Computed values

1. RuB2 (Pmmn): r2SCAN with spin–orbit coupling (remark: The undoped crystal's own electrons and holes change the coefficient by 10 μV/K or more up to 10²¹ per cm³ at 300 K, up to 10²¹ at 600 K and up to 10²¹ at 900 K, and the second set's often at heavier doping and lower temperature too. Those values, of which some even have their sign reversed, hang on the overlap, and on giving electrons and holes the same relaxation time. r2SCAN can close a real gap. HSE06 gives these bands no gap) c-axis electrical conductivity per relaxation time σ/τ of the undoped material at 300 K 220 ×10¹⁸ per Ω m s, c-axis electrical conductivity per relaxation time σ/τ of the undoped material at 600 K 220 ×10¹⁸ per Ω m s, c-axis electrical conductivity per relaxation time σ/τ of the undoped material at 900 K 230 ×10¹⁸ per Ω m s